PET-OMat-S+D3(BJ) (machine-learned potential) gives AsI3 (arsenous iodide) [P63, No. 173] a unit cell volume (8 atoms) of 310.2 Å³ and a volume per atom of 38.77 Å³.
GFN1-xTB (tight binding) gives Si4Ge3C [P-43m] a cell volume V of 155.9 Å³, a number of formula units Z of 1 and a volume per atom of 19.48 Å³.
LDA predicts that Hg2SSe [I-42d, No. 122] has a volume of the conventional unit cell of 424.3 Å³ and a number of atoms in the cell of 16.
vdW-DF3-opt2 predicts that Ba2Br2CNP [Cm, No. 8] has a unit cell volume of 419.6 Å³, a number of formula units Z of 2 and a volume per atom of 29.97 Å³.
r2SCAN predicts that Cu3LaO6 [C2/m, No. 12] has a unit-cell volume (20 atoms) of 252.6 Å³ and a volume per atom of 12.63 Å³.
MS0 predicts that AsCa2Cl [P4/mmm, No. 123] has a volume of the unit cell of 104.4 Å³ and a number of formula units Z of 1.
PBEsol gives hcp Mg [P63/mmc] a unit cell volume (2 atoms) of 45.00 Å³.
PBE predicts that CoPtTe2 [R-3m, No. 166] has a unit cell volume (hexagonal axes) of 270.7 Å³, a number of formula units Z of 3 and a volume per atom of 22.56 Å³.
LDA gives CHf3N3Zr [Pmmm, No. 47] a volume of the conventional unit cell (Z = 1) of 91.78 Å³ and a volume per atom of 11.47 Å³.
HSE06 gives beta-O4TeV a cell volume V (24 atoms) of 340.6 Å³ and a volume per atom of 14.19 Å³.
PBE+D3(BJ) gives CuAlO2 (copper(I) aluminate) [P4/mmm, No. 123] a unit cell volume (Z = 1) of 41.98 Å³.
PET-MAD-S 1.6 (machine-learned potential) gives Li2HgSiSe4 [Pmn21] a conventional cell volume (16 atoms) of 387.8 Å³ and a volume per atom of 24.24 Å³.